Calculated properties

With r2SCAN, we obtain for the (110) surface of Ni2CuSn [Fm-3m] (ending in Ni2CuSn over Ni2CuSn) a work function of 4.71 eV.